Calculated properties

At the r2SCAN + SOC level, holes in LaAsS (Pnma) (remark: The undoped crystal's own electrons and holes change the coefficient by 10 μV/K or more up to 10¹⁸ per cm³ at 300 K, up to 10¹⁹ at 600 K and up to 10²⁰ at 900 K, and the second set's often at heavier doping and lower temperature too. Those values, of which some even have their sign reversed, hang on the gap, and on giving electrons and holes the same relaxation time. r2SCAN usually makes a gap too narrow. HSE06 gives these bands a gap of 0.10 eV) shows a S (600 K, doping 1e+18 cm⁻³) of -27 μV/K, a S (600 K, doping 1e+19 cm⁻³) of 59 μV/K, a S (600 K, doping 1e+20 cm⁻³) of 75 μV/K and a S (600 K, doping 1e+21 cm⁻³) of 52 μV/K. At the HSE06 + SOC level, holes in Ba5Sb2OSe (P4/mmm) shows a S (600 K, doping 1e+18 cm⁻³) of 462 μV/K, a S (600 K, doping 1e+19 cm⁻³) of 266 μV/K, a S (600 K, doping 1e+20 cm⁻³) of 95 μV/K and a S (600 K, doping 1e+21 cm⁻³) of 47 μV/K. At the HSE06 + SOC level, p-type conduction in cubic antiperovskite Ca₃BiN shows a S (600 K, doping 1e+18 cm⁻³) of 406 μV/K, a S (600 K, doping 1e+19 cm⁻³) of 219 μV/K and a S (600 K, doping 1e+20 cm⁻³) of 81 μV/K. At the HSE06 + SOC level, n-type carriers in rhombohedral Sr₃W₂O₉ (strontium tungsten oxide) (R-3c) (remark: The electrons are so heavy that they may hop rather than move in bands, which the calculation assumes) shows a S (600 K, doping 1e+18 cm⁻³) of -794 μV/K, a S (600 K, doping 1e+19 cm⁻³) of -595 μV/K, a S (600 K, doping 1e+20 cm⁻³) of -396 μV/K and a S (600 K, doping 1e+21 cm⁻³) of -195 μV/K. At the r2SCAN + SOC level, electrons in P (P-3m1) (remark: The undoped crystal's own electrons and holes change the coefficient by 10 μV/K or more up to 10¹⁹ per cm³ at 600 K and up to 10²⁰ at 900 K, and the second set's often at heavier doping and lower temperature too. Those values hang on the gap, and on giving electrons and holes the same relaxation time. r2SCAN usually makes a gap too narrow. HSE06 gives these bands a gap of 0.81 eV) shows a S (600 K, doping 1e+18 cm⁻³) of -195 μV/K, a S (600 K, doping 1e+19 cm⁻³) of -349 μV/K, a S (600 K, doping 1e+20 cm⁻³) of -239 μV/K and a S (600 K, doping 1e+21 cm⁻³) of -101 μV/K. At the r2SCAN + SOC level, n-type carriers in monoclinic Lu₃BiO₃ (lutetium bismuth oxide) (C2/m) (remark: The undoped crystal's own electrons and holes change the coefficient by 10 μV/K or more up to 10¹⁹ per cm³ at 300 K, up to 10²⁰ at 600 K and up to 10²¹ at 900 K, and the second set's often at heavier doping and lower temperature too. Those values, of which some even have their sign reversed, hang on the gap, and on giving electrons and holes the same relaxation time. r2SCAN usually makes a gap too narrow. HSE06 gives these bands a gap of 0.48 eV) shows a S (600 K, doping 1e+18 cm⁻³) of 270 μV/K, a S (600 K, doping 1e+19 cm⁻³) of 257 μV/K, a S (600 K, doping 1e+20 cm⁻³) of -74 μV/K and a S (600 K, doping 1e+21 cm⁻³) of -143 μV/K. At the r2SCAN + SOC level, p-type conduction in triclinic ordered Hf₀.₂₅Zr₀.₇₅O₂ (P-1) shows a S (600 K, doping 1e+18 cm⁻³) of 748 μV/K, a S (600 K, doping 1e+19 cm⁻³) of 550 μV/K, a S (600 K, doping 1e+20 cm⁻³) of 351 μV/K and a S (600 K, doping 1e+21 cm⁻³) of 153 μV/K. According to HSE06 + SOC, n-type carriers in tetragonal ordered MgSn₀.₅Si₀.₅As₂ (I-4) has a S (600 K, doping 1e+18 cm⁻³) of -479 μV/K, a S (600 K, doping 1e+19 cm⁻³) of -303 μV/K, a S (600 K, doping 1e+20 cm⁻³) of -186 μV/K and a S (600 K, doping 1e+21 cm⁻³) of -90 μV/K. At the r2SCAN + SOC level, p-type conduction in cubic rubidium hexabromotellurate(IV) shows a S (600 K, doping 1e+18 cm⁻³) of 735 μV/K, a S (600 K, doping 1e+19 cm⁻³) of 537 μV/K, a S (600 K, doping 1e+20 cm⁻³) of 338 μV/K and a S (600 K, doping 1e+21 cm⁻³) of 132 μV/K. According to r2SCAN + SOC, n-type carriers in orthorhombic LiCaN (lithium calcium nitride) (Pnma) has a S (600 K, doping 1e+18 cm⁻³) of -440 μV/K, a S (600 K, doping 1e+19 cm⁻³) of -247 μV/K and a S (600 K, doping 1e+20 cm⁻³) of -90 μV/K. According to HSE06 + SOC, n-type carriers in rhombohedral Ba₃YInS₆ (barium yttrium indium sulfide) (R-3c) has a S (600 K, doping 1e+18 cm⁻³) of -595 μV/K, a S (600 K, doping 1e+19 cm⁻³) of -400 μV/K, a S (600 K, doping 1e+20 cm⁻³) of -229 μV/K and a S (600 K, doping 1e+21 cm⁻³) of -108 μV/K. According to HSE06 + SOC, electrons in Cs2Pt (P63/mmc) has a S (600 K, doping 1e+18 cm⁻³) of -734 μV/K, a S (600 K, doping 1e+19 cm⁻³) of -536 μV/K, a S (600 K, doping 1e+20 cm⁻³) of -338 μV/K and a S (600 K, doping 1e+21 cm⁻³) of -146 μV/K. At the r2SCAN + SOC level, p-type conduction in tetragonal MgBeS₂ (magnesium beryllium sulfide) (I-42d) shows a S (600 K, doping 1e+18 cm⁻³) of 725 μV/K, a S (600 K, doping 1e+19 cm⁻³) of 527 μV/K, a S (600 K, doping 1e+20 cm⁻³) of 333 μV/K and a S (600 K, doping 1e+21 cm⁻³) of 159 μV/K. At the HSE06 + SOC level, p-type conduction in tetragonal La₅AgS₈ (lanthanum silver sulfide) (I-4) shows a S (600 K, doping 1e+18 cm⁻³) of 680 μV/K, a S (600 K, doping 1e+19 cm⁻³) of 482 μV/K, a S (600 K, doping 1e+20 cm⁻³) of 284 μV/K and a S (600 K, doping 1e+21 cm⁻³) of 90 μV/K. At the HSE06 + SOC level, p-type conduction in orthorhombic Ba₂BiVO₆ (barium bismuth vanadium oxide) (Cmc2₁) shows a S (600 K, doping 1e+18 cm⁻³) of 743 μV/K, a S (600 K, doping 1e+19 cm⁻³) of 544 μV/K, a S (600 K, doping 1e+20 cm⁻³) of 345 μV/K and a S (600 K, doping 1e+21 cm⁻³) of 140 μV/K. At the r2SCAN + SOC level, n-type carriers in tetragonal AgCuCdSiS₄ (I-4) shows a S (600 K, doping 1e+18 cm⁻³) of -390 μV/K, a S (600 K, doping 1e+19 cm⁻³) of -202 μV/K and a S (600 K, doping 1e+20 cm⁻³) of -68 μV/K. According to HSE06 + SOC, p-type conduction in tetragonal CuMg₂GaSe₄ (copper magnesium gallium selenide) (I-42m) has a S (600 K, doping 1e+18 cm⁻³) of 680 μV/K, a S (600 K, doping 1e+19 cm⁻³) of 483 μV/K, a S (600 K, doping 1e+20 cm⁻³) of 293 μV/K and a S (600 K, doping 1e+21 cm⁻³) of 139 μV/K. At the r2SCAN + SOC level, p-type conduction in tetragonal Ca₄In₂N (calcium indium nitride) (I4₁/amd) (remark: The undoped crystal's own electrons and holes change the coefficient by 10 μV/K or more up to 10²⁰ per cm³ at 300 K, up to 10²¹ at 600 K and up to 10²¹ at 900 K, and the second set's often at heavier doping and lower temperature too. Those values hang on the overlap, and on giving electrons and holes the same relaxation time. r2SCAN can close a real gap. HSE06 gives these bands no gap) shows a S (600 K, doping 1e+18 cm⁻³) of 22 μV/K, a S (600 K, doping 1e+19 cm⁻³) of 22 μV/K, a S (600 K, doping 1e+20 cm⁻³) of 22 μV/K and a S (600 K, doping 1e+21 cm⁻³) of 22 μV/K. According to r2SCAN + SOC, holes in SrBiO2Cl (Cmcm) has a S (600 K, doping 1e+18 cm⁻³) of 742 μV/K, a S (600 K, doping 1e+19 cm⁻³) of 543 μV/K, a S (600 K, doping 1e+20 cm⁻³) of 345 μV/K and a S (600 K, doping 1e+21 cm⁻³) of 145 μV/K. According to r2SCAN + SOC, n-type carriers in tetragonal LiSi (lithium monosilicide) (I4₁/a) (remark: The undoped crystal's own electrons and holes change the coefficient by 10 μV/K or more up to 10¹⁹ per cm³ at 300 K, up to 10²⁰ at 600 K and up to 10²⁰ at 900 K, and the second set's often at heavier doping and lower temperature too. Those values hang on the gap, and on giving electrons and holes the same relaxation time. r2SCAN usually makes a gap too narrow. HSE06 gives these bands a gap of 0.23 eV) has a S (600 K, doping 1e+18 cm⁻³) of -43 μV/K, a S (600 K, doping 1e+19 cm⁻³) of -84 μV/K, a S (600 K, doping 1e+20 cm⁻³) of -189 μV/K and a S (600 K, doping 1e+21 cm⁻³) of -84 μV/K. At the HSE06 + SOC level, n-type carriers in langasite-type La₃Zn₃Ge₂SbO₁₄ shows a S (600 K, doping 1e+18 cm⁻³) of -481 μV/K, a S (600 K, doping 1e+19 cm⁻³) of -286 μV/K and a S (600 K, doping 1e+20 cm⁻³) of -116 μV/K. At the HSE06 + SOC level, p-type conduction in tetragonal Sr₅Bi₂OS (P4/mmm) shows a S (600 K, doping 1e+18 cm⁻³) of 417 μV/K, a S (600 K, doping 1e+19 cm⁻³) of 226 μV/K and a S (600 K, doping 1e+20 cm⁻³) of 67 μV/K. At the r2SCAN + SOC level, p-type conduction in hexagonal NaSrAs (sodium strontium arsenide) (P-62m) shows a S (600 K, doping 1e+18 cm⁻³) of 571 μV/K, a S (600 K, doping 1e+19 cm⁻³) of 376 μV/K, a S (600 K, doping 1e+20 cm⁻³) of 203 μV/K and a S (600 K, doping 1e+21 cm⁻³) of 121 μV/K. According to HSE06 + SOC, holes in monoclinic Cu2SiS3 (Cc) has a S (600 K, doping 1e+18 cm⁻³) of 603 μV/K, a S (600 K, doping 1e+19 cm⁻³) of 406 μV/K, a S (600 K, doping 1e+20 cm⁻³) of 222 μV/K and a S (600 K, doping 1e+21 cm⁻³) of 111 μV/K.